Q: What does r²SCAN+U give for NiY₂B₄O₁₀ [P2₁/c] (at T = 600 K)?
A: The lattice thermal conductivity along the a axis is 6.0 W/mK, the b-axis lattice thermal conductivity is 5.8 W/mK and the phonon thermal conductivity parallel to c is 6.8 W/mK.

Q: What does r²SCAN give for Y3Au2Sn4 [C2/m]?
A: The average interband ε₂ between 800 and 2500 nm is 30.

Q: What does r²SCAN+U give for TlBa2FeO5 [Cmc21]?
A: The E_above_hull is 49 meV per atom, the mass density is 6.93 g/cm3 and the formation enthalpy with spin-orbit coupling is -2.050 eV atom⁻¹.

Q: What does r²SCAN shifted to the HSE06 gap give for ScGaAl2S6 [C2/c]?
A: The computed onset–gap separation (E_onset − E_gap) is 0.46 eV, the direct absorption onset at α = 10 μm⁻¹ is 3.35 eV, the direct contribution to the absorption coefficient at 589 nm is 0.00 per μm and the ideal solar conversion efficiency of a 0.5 micron thick PV cell without phonon-assisted absorption is 8.8 %.

Task: estimate the r²SCAN + spin-orbit coupling result for C₈H₁₀K₂O₁₀ [P2₁/c].
Answer: valence-band spin splitting 0.00 meV, linear-in-k valence-band spin-splitting parameter 0.00 eV Å, spin-splitting energy ΔE (CB) 0.00 meV and conduction-band spin-splitting constant α 0.00 eV Å

Q: What does r²SCAN+rVV10 with HSE06 band edges give for rhombohedral ScBO₃(10-14) on a scheelite-type HfGeO₄(001) substrate?
A: The valence band step from the substrate to the film is 0.31 eV and the conduction band step from the substrate to the film is 0.39 eV.

Task: estimate the r²SCAN result for BiAgBa₄ [C2/c].
Answer: Ba 5d partial density of states at the Fermi level per eV per Ba atom 0.77, Ag 4d partial density of states at the Fermi level per eV per Ag atom 0.020, Bi 6s partial density of states at the Fermi level per eV per Bi atom 0.025 and Bi 6p partial density of states at the Fermi level per eV per Bi atom 0.17

Task: estimate the r²SCAN+rVV10 result for K₂AsP₂ [Fmmm].
Answer: ΔH_f -0.54 eV atom⁻¹